{"compound": "3R β-CuSCN", "space_group": "R3m", "system": "F on S's site", "method": "HSE06", "remark": "further charges may be stable", "E(0/−1) - E_VBM [eV]": 0.77, "E_CBM - E(0/−1) [eV]": 2.65}
{"compound": "Ba₃Hf₂O₇", "space_group": "#139", "system": "vacant oxygen site, 2b (0, 0, 0.5)", "method": "DD-RSH-CAM", "remark": "further charges may be stable", "E(+2/+1) - E_VBM [eV]": 4.11, "E_CBM - E(+2/+1) [eV]": 2.30, "E(+1/0) - E_VBM [eV]": 5.17, "E_CBM - E(+1/0) [eV]": 1.24}